First-principles data

- cinnabar-type CdTe: PBE volume of the conventional unit cell (Z = 3) 193.6 Å³
- Zn5Mn2Sb (space group I4mm): r²SCAN (remark: not the ground state) volume of the conventional unit cell 262.1 Å³, number of atoms in the cell 16, volume per atom 16.38 Å³
- Be₂PoTe (space group Pna2₁): r²SCAN volume of the conventional unit cell 382.6 Å³, number of atoms in the cell 16
- Hf₆PtAl₂ (space group P6̄2m): rMS-RPBEl volume of the conventional unit cell (Z = 1) 180.3 Å³, volume per atom 20.03 Å³
- CrGa₄ (space group Im3̄m): PBEsol volume of the conventional unit cell 174.9 Å³, number of atoms in the cell 10, volume per atom 17.49 Å³
- Rb₂SiO₃ (space group Cmcm): r²SCAN volume of the conventional unit cell (Z = 4) 440.9 Å³, volume per atom 18.37 Å³
- HfFe2SnSb (space group I4mm): PBE (remark: not the ground state) volume of the conventional unit cell 192.1 Å³, number of atoms in the cell 10
- PdCrO2 (space group R-3m): r2SCAN+U volume of the conventional unit cell (hexagonal axes) 134.9 Å³, number of atoms in the cell 12, volume per atom 11.24 Å³
- tetragonal WO₃ (space group P4/nmm): PBE volume of the conventional unit cell (8 atoms) 114.6 Å³, volume per atom 14.33 Å³
- half-Heusler ZrCoSb (space group F-43m): PET-OMat-S (machine-learned potential) volume of the conventional unit cell (Z = 4) 226.4 Å³, volume per atom 18.87 Å³
- HfZr₂N (space group Immm): r²SCAN volume of the conventional unit cell (Z = 2) 144.9 Å³, volume per atom 18.12 Å³
- CuSbTe₂ (space group R3m): SevenNet-l3i5 (machine-learned potential) volume of the conventional unit cell (hexagonal axes, 12 atoms) 385.4 Å³
- B20 CoGe (space group P2₁3): PBEsol volume of the conventional unit cell (8 atoms) 95.79 Å³
- La₂RhSe (space group Cmcm): r2SCAN+rVV10 volume of the conventional unit cell 419.5 Å³, number of atoms in the cell 16
- PdInPb (space group Ima2): r²SCAN volume of the conventional unit cell (12 atoms) 262.1 Å³
- RuWPtAl (space group F4̄3m): SOGGA volume of the conventional unit cell (16 atoms) 231.5 Å³
- ScRh₃ (space group Pm3̄m): HSE06 volume of the conventional unit cell (Z = 1) 58.56 Å³
- Ge₃Se (space group Cmcm): PBEsol volume of the conventional unit cell 318.1 Å³, number of formula units Z 4
- CuMoO₄ (space group Cmcm): PBEsol volume of the conventional unit cell (24 atoms) 301.6 Å³
- NaBa2O6At (space group Fm-3m): PET-MAD-S 1.6 (machine-learned potential) volume of the conventional unit cell 610.7 Å³, number of formula units Z 4
- CaCu₉Ge₄ (space group I4/mcm): r²SCAN volume of the conventional unit cell 789.0 Å³, number of formula units Z 4
- HgC₁₂N₆H₈Cl₂ (space group P1̄): r2SCAN+rVV10 volume of the conventional unit cell 332.9 Å³, number of atoms in the cell 29
- MgZn3Te4 (space group P-4m2): r²SCAN volume of the conventional unit cell 238.6 Å³, number of atoms in the cell 8
- CoPd₉Cu₂ (space group P4/mmm): r²SCAN volume of the conventional unit cell 170.4 Å³, number of atoms in the cell 12